compound & symmetry & system & theory & remark & result \\
\hline
Pt₇Ru₂ & P3̄1m & - & hybrid DFT (HSE06) & - & DOS within ~0.2 eV of E_F 1.064 states/eV per atom; shear modulus (VRH average) 83.65 GPa; VRH Young's modulus 229.0 GPa; single-crystal elastic constant C11 394.5 GPa; single-crystal elastic constant C12 267.8 GPa; single-crystal elastic constant C13 208.2 GPa \\
Pt₃CaB₂ & P6/mmm & - & WC & - & DOS within ~0.2 eV of E_F 0.292 states/eV per atom \\
AlWMo & Cmcm & - & r2SCAN+SOC & - & DOS within ~0.2 eV of E_F 0.513 states/eV per atom \\
Hf2RhNi3Al2 & P3m1 & - & optPBE-vdW & - & DOS within ~0.2 eV of E_F 0.601 states/eV per atom \\
NiMo₃Nb₄ & Pmmm & - & DFT (r2SCAN) & - & DOS within ~0.2 eV of E_F 0.890 states/eV per atom \\
CoPt3Cu2 & Pmm2 & - & DFT-PBEsol & - & DOS within ~0.2 eV of E_F 1.056 states/eV per atom; near-E_F spin polarization -32.26 %; shear modulus (VRH average) 71.56 GPa; VRH Young's modulus 194.2 GPa; max. atomic spin moment m_s 1.825 Bohr magnetons; polycrystalline Poisson's ratio ν (Hill average) 0.357 \\
AlIn₃Sb₄ & C2/m & (100) surface, 7.0 Å film & DFT (LDA) & doubtful & DOS within ~0.2 eV of E_F 0.310 states/eV per atom \\
Si₂GeSn & P3m1 & -1% biaxial strain in the (10-10) plane & WC & - & DOS within ~0.2 eV of E_F 0.132 states/eV per atom; elastic strain energy 2.137 meV per atom; ⟨σ_∥⟩ (tension positive) -1.428 GPa \\